Simulation summary

formula & space group & theory & remark & result \\
\hline
Sn₃SrS₄ & #6 & r2SCAN+rVV10 and r2SCAN & signs depend on the cell's orientation & piezoelectric coefficient e11 -0.35 C/m2; piezoelectric coefficient e12 -0.02 C/m2; piezoelectric coefficient e13 0.03 C/m2; piezoelectric coefficient e15 -0.27 C/m2; piezoelectric coefficient e24 -0.42 C/m2; piezoelectric coefficient e26 -0.09 C/m2 \\
W2OF8 & P1 & r2SCAN+U+rVV10 and HSE06 & signs depend on the cell's orientation & piezoelectric coefficient e21 0.03 C/m2; piezoelectric coefficient e22 -0.04 C/m2; piezoelectric coefficient e23 0.03 C/m2; piezoelectric coefficient e24 -0.02 C/m2; piezoelectric coefficient e25 -0.01 C/m2; piezoelectric coefficient e26 -0.02 C/m2 \\
W₂MgO₆ & #31 & r2SCAN+U and HSE06 & signs depend on the cell's orientation & piezoelectric coefficient e15 -0.48 C/m2; piezoelectric coefficient e24 -1.91 C/m2; piezoelectric coefficient e31 0.23 C/m2; piezoelectric coefficient e32 -3.38 C/m2; piezoelectric coefficient e33 0.03 C/m2 \\
Y₃GeO₇ & #20 & r2SCAN and HSE06 & signs depend on the cell's orientation & piezoelectric coefficient e14 0.11 C/m2; piezoelectric coefficient e25 -0.12 C/m2; piezoelectric coefficient e36 -0.17 C/m2 \\
Zn₂MoO₇Te & #4 & r²SCAN & signs depend on the cell's orientation & piezoelectric coefficient e34 0.19 C/m2; piezoelectric coefficient e36 0.14 C/m2 \\
defect chalcopyrite Ga₂ZnTe₄ & #82 & r2SCAN+rVV10 and r2SCAN & signs depend on the cell's orientation & piezoelectric coefficient e14 0.04 C/m2; piezoelectric coefficient e15 0.04 C/m2; piezoelectric coefficient e31 0.03 C/m2; piezoelectric coefficient e36 0.06 C/m2 \\
NiGeS & #29 & r²SCAN & signs depend on the cell's orientation & piezoelectric coefficient e15 -0.03 C/m2; piezoelectric coefficient e24 -0.16 C/m2; piezoelectric coefficient e31 -0.40 C/m2; piezoelectric coefficient e32 -0.06 C/m2; piezoelectric coefficient e33 0.06 C/m2 \\
AlGaMnSe₄ & #82 & r2SCAN+rVV10 and HSE06 & signs depend on the cell's orientation & piezoelectric coefficient e14 0.09 C/m2; piezoelectric coefficient e15 0.01 C/m2; piezoelectric coefficient e31 -0.01 C/m2; piezoelectric coefficient e36 0.15 C/m2 \\
AgInSiSe4 & I-4 & r2SCAN+rVV10 and r2SCAN & signs depend on the cell's orientation & piezoelectric coefficient e14 0.23 C/m2; piezoelectric coefficient e15 -0.03 C/m2; piezoelectric coefficient e31 -0.06 C/m2; piezoelectric coefficient e36 0.10 C/m2 \\
Ga₄BaSe₇ & #7 & r2SCAN+rVV10 and r2SCAN & signs depend on the cell's orientation & piezoelectric coefficient e11 -0.38 C/m2; piezoelectric coefficient e12 0.04 C/m2; piezoelectric coefficient e13 0.14 C/m2; piezoelectric coefficient e15 0.02 C/m2; piezoelectric coefficient e24 -0.09 C/m2; piezoelectric coefficient e26 -0.05 C/m2 \\
Cu₂O₃ & #43 & r²SCAN & signs depend on the cell's orientation & piezoelectric coefficient e15 0.18 C/m2; piezoelectric coefficient e24 0.11 C/m2; piezoelectric coefficient e31 0.37 C/m2; piezoelectric coefficient e32 0.36 C/m2; piezoelectric coefficient e33 0.06 C/m2 \\
In3AlN4 & Cm & r²SCAN & signs depend on the cell's orientation & piezoelectric coefficient e31 0.59 C/m2; piezoelectric coefficient e32 0.00 C/m2; piezoelectric coefficient e33 -0.52 C/m2; piezoelectric coefficient e35 0.21 C/m2 \\
Mg₄B₆O₁₂Se & #217 & r²SCAN & signs depend on the cell's orientation & piezoelectric coefficient e14 0.47 C/m2 \\